inverse perovskite lithium barium fluoride / PBE0 / volume of the unit cell (5 atoms) 63.60 Å³
cubic perovskite BTO / DFT-PBE / volume of the unit cell (5 atoms) 65.59 Å³
C₁₃H₁₉ClO₃ (P2₁, #4) / r2SCAN+rVV10 / volume of the unit cell 602.6 Å³ / number of formula units Z 2
CdTi₂C (R3m, #160) / rev-vdW-DF2 / volume of the unit cell (hexagonal axes, Z = 3) 178.4 Å³ / volume per atom 14.87 Å³
KSr₂Hg₂V₃O₁₂ (I4₁/acd, #142) / DFT-r2SCAN / volume of the unit cell 2318 Å³ / number of atoms in the cell 160
MgTaON (P63mc) / DFT-r2SCAN / volume of the unit cell (8 atoms) 80.72 Å³
CuAu-ordered InGaP₂ / PET-OMAD-S+D3(BJ) (machine-learned potential) / volume of the unit cell 88.14 Å³ / number of formula units Z 1
AlPO4 (P42/m) / r2SCAN+rVV10 / volume of the unit cell (24 atoms) 285.4 Å³
orthorhombic indium vanadate / PET-OMAD-S (machine-learned potential) / volume of the unit cell 326.8 Å³ / number of formula units Z 4
Li₂Ni₃H₄ (I4/mmm, #139) / DFT-r2SCAN / volume of the unit cell 123.3 Å³ / number of formula units Z 2
HgGeO₃ (R32, #155) / DFT (LDA) / volume of the unit cell (hexagonal axes, Z = 6) 340.7 Å³ / volume per atom 11.36 Å³
Si2GeSn (P-4m2) / LAK / volume of the unit cell (4 atoms) 100.8 Å³